Compound, Symmetry, System, Functional, Adsorption energy of the undissociated N2 molecule with the r²SCAN meta-GGA [eV]
Th3ZrC4, R-3m, (01-18) surface, r²SCAN, -0.78